Computed values

1. GaY4Te3(10-1) surface (#13): RPBE (remark: on (10−1), N next to Y, H to Ga and Y) dissociative adsorption barrier of gas-phase NH3 (RPBE) 0.25 eV, DFT-RPBE NH3 dissociation barrier relative to the adsorbed molecule 1.01 eV, RPBE energy of the NH3 dissociation transition state relative to the gas-phase molecule and clean surface 0.25 eV, dissociative chemisorption energy of NH3 with fragments on neighbouring sites at the RPBE level -0.67 eV